Simulation summary

With r2SCAN, we obtain for InTiN2 (P3) an average volume per atom of 13 Å^3/atom. Calculations on CaY2Te4 (Imma) (at 600 K) with r²SCAN+rVV10 yield a lattice contribution to the thermal conductivity parallel to a of 2.0 W/(m K), a b-axis lattice thermal conductivity of 1.4 W/(m K) and a lattice thermal conductivity κl in the c direction of 1.8 W/(m K). With r2SCAN, we obtain for NaInHfF₆ (sodium indium hafnium fluoride) (P3̄1c, #163) an average volume per atom of 18 Å^3/atom. With r2SCAN, we obtain for the Si_Hf–N_O pair in ferroelectric orthorhombic HfO₂ (remark: N_O–Si_Hf(+4) has rearranged away from the named sites) a (+4/+3) CTL above the VBM of 0.69 eV. Calculations on Ba₃Zn₂Sb₄ (barium zinc antimonide) (C2/m, #12) with MACE-MPA-0 (machine-learned potential) yield a lowest zone-center optical phonon frequency (negative if imaginary) of 40.92 cm-1. With r²SCAN+D3(BJ), we obtain for Si5GeP6 (Cm) an average distance from Si to its 4 nearest neighbors of 2.280 Å and an average distance from Ge to its 4 nearest neighbors of 2.339 Å. With r²SCAN+rVV10, we obtain for Si (110)/B₆As (101̄1) a smallest cross-interface atomic separation of 1.98 Å and an interface dipole barrier of -0.556 eV. With r²SCAN+rVV10, we obtain for BaGaAlS₄ (barium gallium aluminum sulfide) (Fddd, #70) a bulk modulus B of 42 GPa.